Computed values

hexagonal Mg<sub>2</sub>InN (P6<sub>3</sub>/mmc, No. 194) by r²SCAN => cell volume 135.4 Å³, number of formula units Z 2
RhPtBeZn (F-43m) by r²SCAN => cell volume (16 atoms) 198.2 Å³
Mg3Rh2PdIn3 (P-62m) by LDA => cell volume 152.1 Å³, number of atoms in the cell 9
cubic Sr<sub>3</sub>SiS (Pm-3m, No. 221) by BEEF-vdW => cell volume 177.8 Å³, number of formula units Z 1
tetragonal Cs<sub>2</sub>Zn<sub>5</sub>Te<sub>6</sub> (P-4m2, No. 115) by r2SCAN+rVV10 => cell volume (13 atoms) 408.2 Å³
orthorhombic GaGeF<sub>7</sub> (C222<sub>1</sub>, No. 20) by r2SCAN+rVV10 => cell volume 397.8 Å³, number of atoms in the cell 36
Cd3ZnSe4 (P3m1) by Stillinger-Weber (force field) => cell volume 210.6 Å³, number of atoms in the cell 8
tetragonal KLaHf<sub>2</sub>O<sub>6</sub> (I-42m, No. 121) by r²SCAN => cell volume (Z = 2) 272.6 Å³
cristobalite-like GeSe2 (I-42d) by PBEsol => cell volume 319.2 Å³, number of formula units Z 4
La2TiN2TeS (I4mm) by HSE06 => cell volume 278.7 Å³, number of formula units Z 2
tetragonal Mn<sub>3</sub>O<sub>4</sub> (manganomanganic oxide) (I4<sub>1</sub>/amd, No. 141) by r2SCAN+D3 (remark: D3 may have made this false) => cell volume (28 atoms) 308.3 Å³
YHfGa6 (P4/mmm) by PBEsol => cell volume (8 atoms) 140.0 Å³
Y4RuZn3 (P4/mmm) by r2SCAN-L => cell volume 174.7 Å³, number of formula units Z 1
trigonal MgZn<sub>3</sub>O<sub>4</sub> (P3m1, No. 156) by SevenNet-0 (machine-learned potential) => cell volume (16 atoms) 197.8 Å³
monoclinic CaCdP (C2/m, No. 12) by BLYP+D3(BJ) => cell volume 279.3 Å³, number of atoms in the cell 12, volume per atom 23.27 Å³
cubic SrF2 (Fm-3m) by AM05 => cell volume 195.5 Å³, number of atoms in the cell 12
tetragonal HfZr<sub>2</sub>Ag<sub>3</sub> (I4/mmm, No. 139) by PET-OMAD-S (machine-learned potential) => cell volume (24 atoms) 452.7 Å³
L12 TiZn<sub>3</sub> (Pm-3m, No. 221) by LAK => cell volume 60.89 Å³, number of formula units Z 1
orthorhombic W<sub>2</sub>CuPt (Pmm2, No. 25) by r²SCAN => cell volume 58.63 Å³, number of formula units Z 1
La4CoBi2 (I4/mmm) by SevenNet-l3i5 (machine-learned potential) => cell volume 470.9 Å³, number of formula units Z 2
monoclinic RbInTe<sub>2</sub> (C2/c, No. 15) by r2SCAN+rVV10 => cell volume 2601 Å³, number of atoms in the cell 64
rhombohedral InAlSi<sub>2</sub>Te<sub>6</sub> (R3, No. 146) by r2SCAN+rVV10 => cell volume (hexagonal axes) 904.2 Å³, number of formula units Z 3, volume per atom 30.14 Å³
monoclinic TlSe<sub>3</sub>Cl (P2/c, No. 13) by r2SCAN+rVV10 => cell volume 288.1 Å³, number of formula units Z 2, volume per atom 28.81 Å³
tetragonal NaAgPo (P4/nmm, No. 129) by rSCAN => cell volume 164.7 Å³, number of atoms in the cell 6, volume per atom 27.44 Å³
cubic Fr<sub>2</sub>KEuF<sub>6</sub> (Fm-3m, No. 225) by r²SCAN => cell volume 883.2 Å³, number of formula units Z 4, volume per atom 22.08 Å³
CsKS (F-43m) by PET-OMAD-S (machine-learned potential) => cell volume (Z = 4) 461.2 Å³
cubic CaIn<sub>3</sub>Pd<sub>4</sub> (Im-3m, No. 229) by PBEsol => cell volume 284.2 Å³, number of formula units Z 2
Pd4InGaAl4 intermetallic (C2/m) by HSE06 => cell volume (20 atoms) 334.8 Å³
orthorhombic RbGdCuTe<sub>3</sub> (Cmcm, No. 63) by r2SCAN+rVV10 => cell volume 785.5 Å³, number of atoms in the cell 24, volume per atom 32.73 Å³
omega-titanium by GFN1-xTB (tight binding) => cell volume 54.55 Å³, number of atoms in the cell 3, volume per atom 18.18 Å³
orthorhombic Bi<sub>3</sub>GaO<sub>6</sub> (Cmc2<sub>1</sub>, No. 36) by r2SCAN+rVV10 => cell volume (40 atoms) 599.2 Å³
trigonal PtAg<sub>2</sub>CuIn<sub>2</sub> (P3m1, No. 156) by SevenNet-0 (machine-learned potential) => cell volume 107.7 Å³, number of formula units Z 1